Computed values

MoKCs$_2$I$_6$ (space group Fm-3m, #225) by GGA-PBEsol → enthalpy of formation -1.13 eV/atom
nordenskiöldine (CaSnB$_2$O$_6$) by r²SCAN → hull distance 0.0 meV per atom, E$_{coh}$ 6.11 eV/atom, density 4.17 g cm⁻³, formation energy E$_f$ calculated with spin–orbit coupling (SOC) -2.629 eV/atom [measured: density = 4.22 g/cm³ (nordenskioldine, dolomite type, calculated from cell, X-ray)]
zinc-blende Si$_{0.5}$Ge$_{0.5}$, B dopant on a Ge site neighboring a vacancy on the Si sublattice, an ordered alloy by r²SCAN → association energy (B$_{Ge}^{-}$ + V$_{Si}^{+}$ → (B$_{Ge}$-V$_{Si}$)$^{0}$, > 0 is attractive) 0.22 eV, association energy (B$_{Ge}^{-}$ + V$_{Si}^{0}$ → (B$_{Ge}$-V$_{Si}$)$^{-}$, > 0 is attractive) 0.01 eV, association energy (B$_{Ge}^{-}$ + V$_{Si}^{-}$ → (B$_{Ge}$-V$_{Si}$)$^{2-}$, > 0 is attractive) -0.43 eV
InGa$_2$AsS$_3$ (space group Cm, #8) by r2SCAN+rVV10 (remark: doubtful: it includes the strain energy of another functional's geometry) → enthalpy of formation -0.69 eV/atom
Nb8Co4SnSb3 (space group Cm) by HSE (remark: doubtful: it includes the strain energy of another functional's geometry) → enthalpy of formation 0.00 eV/atom
Ga$_4$Zn$_2$Sr$_3$ (space group P-6m2, #187) by r²SCAN → ε″ (interband, 0.5 eV) 45, ε″ (interband, 0.75 eV) 20, ε″ (interband, 1 eV) 21, ε″ (interband, 1.25 eV) 16, ε″ (interband, 1.5 eV) 16, ε″ (interband, 2 eV) 19
MgCr2O6 (space group Amm2) by r2SCAN+U (remark: without LO-TO splitting) → highest Γ-point phonon frequency 1088 cm⁻¹
BiSr$_3$Br$_3$ (space group Pm-3m, #221) by GGA-PBEsol → lowest zone-centre optic mode frequency (negative when imaginary) 36.23 cm⁻¹, average high-frequency dielectric constant 5.332, n$_{avg}$ (long-wavelength limit, mean over directions) 2.309, refractive index difference n$_e$ − n$_o$ 0.000
Be2Zn7As6 (space group P21) by r²SCAN → volume per atom 18.1 Å3/atom
Hf2SnV2S10 (space group P-3m1), on the lattice of Hf2SnV2Se10 by PBEsol+DMFT → maximum long-time d-shell magnetic moment in the paramagnetic phase 1.161 Bohr magnetons, maximum short-time (τ = 0) d-shell moment 1.964 Bohr magnetons, m*/m$_{band}$ 2.189
Au(111) [Fm-3m] deposited on ThO$_2$(111) [Fm-3m] by r2SCAN+rVV10 → shortest nearest-neighbor distance across the interface 2.32 Å, interfacial dipole energy 1.12 eV
ScBa$_3$Te$_5$ (space group P6$_3$/mcm, #193) by r2SCAN+rVV10 → elastic constant C$_{11}$ 68.8 GPa, elastic constant C$_{12}$ 26.8 GPa, elastic constant C$_{13}$ 20.1 GPa, elastic constant C$_{33}$ 53.8 GPa, elastic constant C$_{44}$ 20.6 GPa
C13H20O6S (space group P-1) by r2SCAN+rVV10 shifted to the HSE06 gap → refractive index at 589 nm for light polarized almost perpendicular to the bc plane 1.62, refractive index at 589 nm in a direction 21° from the b axis 1.66, refractive index (589 nm, 15° from c) 1.68
Mn$_3$NiNa$_4$S$_8$ (space group R-3m, #166) by r²SCAN → average Bader charge of Na 0.85 e, average Bader charge of Ni 0.89 e, average Bader charge of Mn 1.37 e, average Bader charge of S -1.05 e
Li$_{14}$P$_2$O$_3$N$_6$ (space group P-3, #147), at 300 K by r²SCAN → κ$_L$ 7.3 W/(m·K), k$_L$ (no isotope scattering) 7.3 W/(m·K), lattice thermal conductivity including grain-boundary scattering (100 nm grains) 5.5 W/(m·K), thermal diffusivity of the lattice 2.3 mm²/s, volumetric heat capacity at constant volume 3.12 MJ/(m³ K), heat-capacity-weighted relative anharmonic linewidth (% of phonon frequency) 2.1
SrSO$_4$ (space group P2$_1$/c, #14) by r²SCAN → out-of-plane hole effective mass (⊥ ab) 4.8 m_0, m$_h$* along b 9.3 m_0, effective mass of holes in the a direction 20 m_0
Al$_3$Ni$_2$Ce (space group P6/mmm, #191) by r²SCAN → reflectivity (450 nm) 48 %, reflectivity (550 nm) 42 %, reflectivity (633 nm) 47 %, reflectivity (650 nm) 49 %
IrNi$_2$Sb$_6$ (space group P-31m, #162) by r²SCAN → reflectivity (450 nm) 64 %, reflectivity (550 nm) 65 %, reflectivity (633 nm) 62 %, reflectivity (650 nm) 60 %
baddeleyite-type TaON, N 1s level by HSE → VBM-referenced binding energy (BE) 393.79 eV
Zr$_3$Tm (space group P6$_3$/mmc, #194) by r²SCAN → density 7.42 g cm⁻³, DOS(E$_F$) 0.65 per eV per atom
NpCs$_2$O$_2$Cl$_4$ (space group C2/m, #12) by r2SCAN+rVV10 → volume per atom 28.1 Å3/atom
CuAu(101) on NbN(001) (rock salt structure) by r2SCAN+rVV10 → ideal work of separation 1.89 J m⁻², interfacial work of adhesion (bounded above by 2γ of the metal) 1.89 J m⁻², θ$_c$ 70 degrees, interlayer distance at the interface 2.44 Å
InPd$_4$Mg (space group Cmmm, #65) by r²SCAN → elastic constant C$_{44}$ 78.5 GPa, elastic constant C$_{55}$ 24.1 GPa, elastic constant C$_{66}$ 80.2 GPa
low-temperature monoclinic BiPO$_4$, N dopant on an O site, site 4e at 0.35 0.6 0.04 by r2SCAN with HSE06 band edges → (3+/2+) charge transition level above the VBM 0.82 eV, (3+/2+) charge transition level below the CBM 4.51 eV, (2+/+) charge transition level above the VBM 1.31 eV, (2+/+) charge transition level below the CBM 4.02 eV, (+/0) charge transition level above the VBM 1.51 eV, (+/0) charge transition level below the CBM 3.81 eV